First-principles data

HSE06 run on SnGeO4 (space group Cmmm), (110) facet, outermost layer O, subsurface Ge, from the bulk band edges finished: conduction band minimum below the vacuum level = 5.98 eV
HSE06 run on olivine-type Ca2SnS4, (010) facet, outermost layer half a plane of Ca, subsurface S, from the bulk band edges finished: conduction band minimum below the vacuum level = 2.98 eV
HSE06 run on GaAlF6 (space group R-3), (10-14) surface, ending in 2 F over GaAlF2, from the bulk band edges finished: conduction band minimum below the vacuum level = 4.98 eV
r²SCAN+rVV10 run on Cs2Au2SnS4 (space group Fddd), (010) facet, outermost layer 2 S, subsurface Cs2Au2Sn, from the bulk band edges finished: conduction band minimum below the vacuum level = 3.35 eV
PBEsol run on TlCNS (space group Pbcm), (010) facet, t_film = 10.0 Å finished: conduction band minimum below the vacuum level = 3.72 eV
r2SCAN run on α-gallium orthophosphate, (01-12) facet, outermost layer O, subsurface O, from the bulk band edges finished: conduction band minimum below the vacuum level = 3.00 eV
HSE06 run on galena (PbS) (space group Fm-3m), (210) surface, ending in PbS over PbS, from the bulk band edges finished: conduction band minimum below the vacuum level = 3.66 eV; vs experiment: PbS (Fm-3m): surface electron affinity = 4.6 eV (300 K)
r²SCAN+rVV10 run on AgAlTeSe (space group I2_12_12_1), (110) facet, outermost layer AgAlTe2, subsurface Se, from the bulk band edges finished: conduction band minimum below the vacuum level = 4.14 eV
HSE06 run on Hf2Pd2InSb (space group I-42d), (101) facet, outermost layer half a plane of Pd, subsurface HfSb, from the bulk band edges finished: conduction band minimum below the vacuum level = 3.63 eV
HSE06 run on antifluorite rubidium selenide (space group Fm-3m), (331) facet, outermost layer Rb, subsurface Se, from the bulk band edges finished: conduction band minimum below the vacuum level = 1.24 eV
PBEsol run on PbSbO2I, (110) film, about 11 Å thick (on the ordered crystal's own axes), with Cl for the outermost I finished: conduction band minimum below the vacuum level = 3.33 eV
r2SCAN run on Sn3GeO8 (space group Immm), (011) facet, outermost layer 2 O, subsurface SnGe, from the bulk band edges finished: conduction band minimum below the vacuum level = 6.50 eV
r²SCAN+rVV10 run on MnP2S6 (space group R3), (0001) facet, outermost layer 3 S, subsurface P, from the bulk band edges finished: conduction band minimum below the vacuum level = 5.62 eV
r²SCAN+rVV10 run on BaGa2As2 (space group P21/c), (10-1) surface, ending in Ga over BaGaAs2, from the bulk band edges finished: conduction band minimum below the vacuum level = 2.49 eV
HSE06 run on Sr4HfO6 (space group R-3c), (11-20) surface, ending in 2 Sr over 2 O, from the bulk band edges finished: conduction band minimum below the vacuum level = -0.57 eV
HSE06 run on AgMnPO4 (silver manganese phosphate) (space group P-1), (011) facet, outermost layer 2 O, subsurface 2 O and Ag2MnP2, from the bulk band edges finished: conduction band minimum below the vacuum level = 3.22 eV
HSE06 run on tetragonal CsAuI3 perovskite (space group I4/mmm), (101) facet, outermost layer half a plane of Cs, subsurface I, from the bulk band edges finished: conduction band minimum below the vacuum level = 4.94 eV
HISS run on Rb2PdF3Br (space group Amm2), (110) facet, t_film = 9.0 Å (remark: doubtful: the cells may differ in a second way, such as a distortion that only some of them made, so their differences needn't come from the stated change) finished: conduction band minimum below the vacuum level = 2.39 eV
r2SCAN run on zircon-type bismuth orthovanadate, (101) facet, outermost layer Bi, subsurface 2 O, from the bulk band edges finished: conduction band minimum below the vacuum level = 3.25 eV
r2SCAN run on HfTiO4 (hafnium titanate) (space group I-4m2), (101) facet, outermost layer O, subsurface Ti, from the bulk band edges finished: conduction band minimum below the vacuum level = 5.36 eV
HSE06 run on pseudocubic Si3P4 (space group P-43m), (110) facet, outermost layer half a plane of SiP2, subsurface P, from the bulk band edges finished: conduction band minimum below the vacuum level = 4.82 eV
r²SCAN+D3(BJ) run on R-niobia (space group C2/m), (010) facet, t_film = 3.8 Å finished: conduction band minimum below the vacuum level = 3.76 eV; vs experiment: Nb2O5 (phase not stated): surface electron affinity = 4.33 eV
HSE06 run on Na4UO5 (space group I4/m), (001) facet, outermost layer Na4UO5, subsurface Na4UO5, from the bulk band edges finished: conduction band minimum below the vacuum level = 0.97 eV
r2SCAN run on In2TeS4 (space group I4/m), (100) facet, t_film = 14.5 Å finished: conduction band minimum below the vacuum level = 4.55 eV